We ran DFT-r2SCAN on Mg2SrY (P4/mmm, tetragonal) and found that its energy above hull is 71 meV/atom, its cohesive energy is 2.36 eV/atom, its states at Fermi level is 0.75 per eV per atom, its unenhanced Sommerfeld coefficient is 7.12 mJ/(mol K²) and its density is 2.96 g/cm³.

When YPt3Si (P4mm) is calculated with DFT-r2SCAN, the energy above hull is 0.0 meV/atom, the cohesive energy is 6.33 eV/atom, the states at Fermi level is 0.46 per eV per atom, the unenhanced Sommerfeld coefficient is 5.40 mJ/(mol K²), the density is 13.2 g/cm³ and the formation energy with spin-orbit coupling is -1.132 eV/atom.

We ran DFT-r2SCAN on CaLa3Al8 (P3m1) and found that its energy above hull is 25 meV/atom, its cohesive energy is 4.02 eV/atom, its states at Fermi level is 0.55 per eV per atom, its unenhanced Sommerfeld coefficient is 15.6 mJ/(mol K²) and its density is 4.19 g/cm³.

When LiMn5Br12 (C2/m) is calculated with r2SCAN+U+rVV10, the energy above hull is 16 meV/atom, the states at Fermi level is 0.39 per eV per atom, the unenhanced Sommerfeld coefficient is 16.4 mJ/(mol K²) and the density is 4.35 g/cm³.

As measured, Tb (P63/mmc) has a Sommerfeld coefficient of 4.3 mJ/(mol K²). As measured, Tb (hcp, P63/mmc) has a density of 8.234 g/cm³. We ran DFT-r2SCAN on Tb (R-3m) and found that its energy above hull is 0.0 meV/atom, its states at Fermi level is 0.86 per eV per atom, its unenhanced Sommerfeld coefficient is 2.02 mJ/(mol K²), its density is 8.11 g/cm³ and its net moment without 4f moments is 0.00 μB per formula unit.

When Al2Sr3Zn2 (Pbcm, orthorhombic) is calculated with DFT-r2SCAN, the energy above hull is 43 meV/atom, the cohesive energy is 2.43 eV/atom, the states at Fermi level is 0.37 per eV per atom, the unenhanced Sommerfeld coefficient is 6.16 mJ/(mol K²) and the density is 3.77 g/cm³.

We ran DFT-r2SCAN on AuLaPdZn (R3m, rhombohedral) and found that its energy above hull is 35 meV/atom, its cohesive energy is 3.98 eV/atom, its states at Fermi level is 0.48 per eV per atom, its unenhanced Sommerfeld coefficient is 4.52 mJ/(mol K²), its density is 9.84 g/cm³ and its formation energy with spin-orbit coupling is -0.753 eV/atom.

We ran DFT-r2SCAN on Pd3CuGa2 (Ibam) and found that its energy above hull is 49 meV/atom, its cohesive energy is 4.15 eV/atom, its states at Fermi level is 0.27 per eV per atom, its unenhanced Sommerfeld coefficient is 3.78 mJ/(mol K²) and its density is 9.91 g/cm³.

When vanadium digermanide (VGe2) (Fddd, orthorhombic) is calculated with DFT-r2SCAN, the energy above hull is 129 meV/atom, the cohesive energy is 4.24 eV/atom, the states at Fermi level is 0.44 per eV per atom, the unenhanced Sommerfeld coefficient is 3.09 mJ/(mol K²) and the density is 7.41 g/cm³.

When GaHfRh6 (P4/mmm, tetragonal) is calculated with DFT-r2SCAN, the energy above hull is 31 meV/atom, the cohesive energy is 5.77 eV/atom, the states at Fermi level is 0.78 per eV per atom, the unenhanced Sommerfeld coefficient is 14.72 mJ/(mol K²), the density is 12.45 g/cm³ and the formation energy with spin-orbit coupling is -0.541 eV/atom.

We ran DFT-r2SCAN on AuBa2Ge (Cmcm, orthorhombic) and found that its energy above hull is 53 meV/atom, its cohesive energy is 3.54 eV/atom, its states at Fermi level is 0.56 per eV per atom, its unenhanced Sommerfeld coefficient is 5.28 mJ/(mol K²), its density is 6.33 g/cm³ and its formation energy with spin-orbit coupling is -0.694 eV/atom.

We ran DFT-r2SCAN on GaHZr (Pnma, orthorhombic) and found that its energy above hull is 4 meV/atom, its cohesive energy is 4.26 eV/atom, its states at Fermi level is 0.14 per eV per atom, its unenhanced Sommerfeld coefficient is 1.02 mJ/(mol K²) and its density is 6.92 g/cm³.

We ran r2SCAN+rVV10 on Rb2MgU2Se6 (C2/m) and found that its energy above hull is 18 meV/atom, its cohesive energy is 4.42 eV/atom, its states at Fermi level is 0.24 per eV per atom, its unenhanced Sommerfeld coefficient is 6.2 mJ/(mol K²), its density is 5.39 g/cm³ and its formation energy with spin-orbit coupling is -1.542 eV/atom.

We ran r2SCAN+U on CuPt3O6 (Cmmm) and found that its energy above hull is 0.0 meV/atom, its states at Fermi level is 0.16 per eV per atom, its unenhanced Sommerfeld coefficient is 3.8 mJ/(mol K²), its density is 11.06 g/cm³ and its formation energy with spin-orbit coupling is -0.754 eV/atom.

We ran DFT-r2SCAN on Zr2GeSi (P21/m) and found that its energy above hull is 16 meV/atom, its cohesive energy is 5.89 eV/atom, its states at Fermi level is 0.24 per eV per atom, its unenhanced Sommerfeld coefficient is 2.28 mJ/(mol K²) and its density is 6.47 g/cm³.

We ran DFT-r2SCAN on Al20Cr2Yb (Fd-3m, cubic) and found that its energy above hull is 0.0 meV/atom, its cohesive energy is 3.66 eV/atom, its states at Fermi level is 0.37 per eV per atom, its unenhanced Sommerfeld coefficient is 20.2 mJ/(mol K²), its density is 3.69 g/cm³ and its formation energy with spin-orbit coupling is -0.144 eV/atom.

We ran DFT-r2SCAN on Ba4Ga3Ir (Pmm2, orthorhombic) and found that its energy above hull is 48 meV/atom, its cohesive energy is 3.40 eV/atom, its states at Fermi level is 0.79 per eV per atom, its unenhanced Sommerfeld coefficient is 14.96 mJ/(mol K²), its density is 5.90 g/cm³ and its formation energy with spin-orbit coupling is -0.422 eV/atom.

When CrIrNi (P21/m, monoclinic) is calculated with DFT-r2SCAN, the energy above hull is 70 meV/atom, the cohesive energy is 5.18 eV/atom, the states at Fermi level is 0.70 per eV per atom, the unenhanced Sommerfeld coefficient is 4.92 mJ/(mol K²), the density is 13.54 g/cm³ and the formation energy with spin-orbit coupling is -0.101 eV/atom.

When Ge2RhSe2Te2 (C2/m, monoclinic) is calculated with r2SCAN+rVV10, the energy above hull is 84 meV/atom, the cohesive energy is 3.76 eV/atom, the states at Fermi level is 0.32 per eV per atom, the unenhanced Sommerfeld coefficient is 5.25 mJ/(mol K²), the density is 6.52 g/cm³ and the formation energy with spin-orbit coupling is -0.280 eV/atom.

We ran DFT-r2SCAN on Cu2SbSc2 (P4/mbm, tetragonal) and found that its energy above hull is 85 meV/atom, its cohesive energy is 4.20 eV/atom, its states at Fermi level is 0.34 per eV per atom, its unenhanced Sommerfeld coefficient is 4.00 mJ/(mol K²), its density is 6.22 g/cm³ and its formation energy with spin-orbit coupling is -0.520 eV/atom.

When Rh3IrPt12 (P4/mmm) is calculated with DFT-r2SCAN, the energy above hull is 31 meV/atom, the cohesive energy is 5.71 eV/atom, the states at Fermi level is 1.56 per eV per atom, the unenhanced Sommerfeld coefficient is 58.7 mJ/(mol K²), the density is 19.76 g/cm³ and the formation energy with spin-orbit coupling is 0.003 eV/atom.

When AgTeSe2 (P4/mmm) is calculated with r2SCAN+rVV10, the energy above hull is 30 meV/atom, the cohesive energy is 2.81 eV/atom, the states at Fermi level is 0.47 per eV per atom, the unenhanced Sommerfeld coefficient is 4.48 mJ/(mol K²), the density is 6.97 g/cm³ and the formation energy with spin-orbit coupling is -0.034 eV/atom.

We ran DFT-r2SCAN on Mg5Pd4Al4 (I4/m) and found that its energy above hull is 62 meV/atom, its cohesive energy is 3.59 eV/atom, its states at Fermi level is 0.22 per eV per atom, its unenhanced Sommerfeld coefficient is 6.8 mJ/(mol K²) and its density is 4.86 g/cm³.

When Cu2Ga3Mg (Immm, orthorhombic) is calculated with DFT-r2SCAN, the energy above hull is 57 meV/atom, the cohesive energy is 3.12 eV/atom, the states at Fermi level is 0.28 per eV per atom, the unenhanced Sommerfeld coefficient is 4.02 mJ/(mol K²) and the density is 6.43 g/cm³.

When As2MnRhSr (I-4m2, tetragonal) is calculated with DFT-r2SCAN, the energy above hull is 61 meV/atom, the cohesive energy is 4.09 eV/atom, the states at Fermi level is 0.42 per eV per atom, the unenhanced Sommerfeld coefficient is 4.95 mJ/(mol K²) and the density is 6.50 g/cm³.

We ran DFT-r2SCAN on CoPtY3 (P21/c, monoclinic) and found that its energy above hull is 116 meV/atom, its cohesive energy is 5.08 eV/atom, its states at Fermi level is 0.77 per eV per atom, its unenhanced Sommerfeld coefficient is 9.05 mJ/(mol K²), its density is 7.39 g/cm³ and its formation energy with spin-orbit coupling is -0.524 eV/atom.

When CaIrO6Pb2 (P21/c, monoclinic) is calculated with DFT-r2SCAN, the energy above hull is 34 meV/atom, the cohesive energy is 4.71 eV/atom, the states at Fermi level is 0.04 per eV per atom, the unenhanced Sommerfeld coefficient is 0.9 mJ/(mol K²), the density is 8.84 g/cm³ and the formation energy with spin-orbit coupling is -1.472 eV/atom.

Measurements on CuAu (phase not stated) find a formation enthalpy of -4.46 kcal/mol (298.15 K). Measurements on CuAu (tetra-auricupride, P4/mmm) find a density of 15.03 g/cm³. We ran DFT-r2SCAN on CuAu (C2/m) and found that its energy above hull is 16 meV/atom, its cohesive energy is 3.70 eV/atom, its states at Fermi level is 0.25 per eV per atom, its unenhanced Sommerfeld coefficient is 1.18 mJ/(mol K²), its density is 14.89 g/cm³ and its formation energy with spin-orbit coupling is -0.050 eV/atom.

When Ba3NiSn4 (Pmmn, orthorhombic) is calculated with DFT-r2SCAN, the energy above hull is 122 meV/atom, the cohesive energy is 3.55 eV/atom, the states at Fermi level is 0.68 per eV per atom, the unenhanced Sommerfeld coefficient is 12.80 mJ/(mol K²), the density is 5.95 g/cm³ and the formation energy with spin-orbit coupling is -0.575 eV/atom.

We ran DFT-r2SCAN on In3RhSc12 (P4/mmm, tetragonal) and found that its energy above hull is 80 meV/atom, its cohesive energy is 4.16 eV/atom, its states at Fermi level is 0.75 per eV per atom, its unenhanced Sommerfeld coefficient is 28.3 mJ/(mol K²) and its density is 4.58 g/cm³.

When Ca2MgPt2 (C2/c, monoclinic) is calculated with DFT-r2SCAN, the energy above hull is 9 meV/atom, the cohesive energy is 4.37 eV/atom, the states at Fermi level is 0.36 per eV per atom, the unenhanced Sommerfeld coefficient is 4.20 mJ/(mol K²), the density is 7.37 g/cm³ and the formation energy with spin-orbit coupling is -0.896 eV/atom.

When Y2CoGe2 (C2/m) is calculated with DFT-r2SCAN, the energy above hull is 16 meV/atom, the cohesive energy is 4.92 eV/atom, the states at Fermi level is 0.54 per eV per atom, the unenhanced Sommerfeld coefficient is 6.40 mJ/(mol K²) and the density is 6.40 g/cm³.